Calculations on C on O's site in Zn2GaO2N (Cmc21) (in equilibrium with the phases into which the crystal would decompose) with r2SCAN with HSE06 band edges (remark: further charges may be stable) yield a ΔE_f(q = -2) with the Fermi energy at the VBM of 9.13 eV.
Calculations on Cl on S's site in KAuS5 (Ibam) (site 8j at 0.07 0.16 0, in the growth that favours it most) with r2SCAN with HSE06 band edges yield a ΔE_f(q = +1) with the Fermi energy at the VBM of 1.25 eV, a ΔE_f(q = 0) with the Fermi energy at the VBM of 2.15 eV and a ΔE_f(q = -1) with the Fermi energy at the VBM of 3.84 eV.